First-principles data

| formula | space group | functional | plasma energy [eV] | root mean square Fermi speed [×10⁶ m/s] | coupling weighted logarithmic mean phonon energy [meV] | coupling weighted root mean square phonon energy [meV] | lambda times mean square phonon energy [meV²] | phonon energy below which half of lambda lies [meV] | experiment |
|---|---|---|---|---|---|---|---|---|---|
| hcp silver | - | r2SCAN meta-GGA | 9.3 | 1.46 | 12 | 13 | 27 | 13 | Ag (Fm-3m): plasma energy 8.88 eV (Drude fit to reflectance) |
| Cu2Sb | P4/nmm | PBEsol with spin–orbit coupling | 6.4 | 0.92 | 12 | 14 | 60 | 12 | - |